First-principles data

Task: estimate the PET-MAD-S 1.6 (machine-learned potential) result for tetragonal BeZn$_4$Se$_5$ (I$\bar{4}$m2, #119).
Answer: unit cell volume (20 atoms) 431.3 Å³

Q: What does rVV10 give for rhombohedral SbAgSe$_2$ (R$\bar{3}$m, #166)?
A: The conventional cell volume (hexagonal axes) is 298.3 Å³, the number of atoms in the cell is 12 and the volume per atom is 24.86 Å³.

Q: What does SevenNet-0 (machine-learned potential) give for orthorhombic MgYNO (Pmc2$_1$, #26)?
A: The conventional cell volume (8 atoms) is 119.0 Å³.

Q: What does r²SCAN give for cubic Ta$_3$Zn (Pm$\bar{3}$n, #223)?
A: The cell volume is 136.0 Å³ and the number of atoms in the cell is 8.